Simulation summary

At the GGA-PBEsol level, SrPdSb (P-6m2, #187) (uniaxial ε_[1-100] = +3%, ε⊥ = 0) (remark: without LO-TO splitting) shows an ω_max(Γ) of 180 cm-1.